Calculated properties

With WC, we obtain for MgGeTeO6 (P312) a calculated E_gap of 2.6 eV.

With DFT-r2SCAN, we obtain for RbNbO3 (P-1) (remark: without LO-TO splitting) a highest phonon wavenumber at q = 0 (without LO–TO splitting) of 879 cm^-1.

With DFT-r2SCAN, we obtain for La3AlO (Pm-3m) a resistivity ρ at 300 K of 23 micro-ohm cm.

With DFT-r2SCAN, we obtain for DyCuCd (P-62m) a Dy 5d partial density of states at the Fermi level per eV per Dy atom of 1.02, a Cu 3d partial density of states at the Fermi level per eV per Cu atom of 0.077 and a Cd 4d partial density of states at the Fermi level per eV per Cd atom of 0.011.

Calculations on LaYMg2Au4 (R-3m) with DFT-r2SCAN yield a resistivity × MFP, worst axis of 19.8 ×10⁻¹⁶ Ω m².

Calculations on HgSb2 (P-3m1) with DFT-r2SCAN (remark: with most of the surface rearranged) yield a ⟨γ⟩_Wulff of 0.26 J/m^2, a surface area fraction of the dominant form on the equilibrium crystal shape of 39 %, a flatness of the minimum-surface-energy crystal shape of 1.24, an elongation of the Wulff shape of 1, a Wulff crystal sphericity of 0.95 and a formation energy of a 5 nm nanoparticle of 0.101 eV/atom.

With r²SCAN+rVV10, we obtain for C16H17IO3 (P-1) an electron density-of-states effective mass of 5.4 m₀, a conduction-band effective DOS at room temperature of 3.2e+20 per cm³, a CB1–CB2 separation of 0.00 eV, a mh of 7.5 m₀, a valence-band density-of-states effective mass of 7.7 m₀ and an effective density of states in the valence band at room temperature of 5.4e+20 per cm³.

With DFT-r2SCAN, we obtain for CaCu2SiS4 (I-42m) a Cu 3d PDOS per atom integrated over occupied states of 9.8, a VBM-referenced center of mass of the occupied Cu 3d partial DOS of -1.77 eV, a Si 3p PDOS per atom integrated over occupied states of 2.2, a S 3p PDOS per atom integrated over occupied states of 4.9 and a VBM-referenced center of mass of the occupied S 3p partial DOS of -4.00 eV.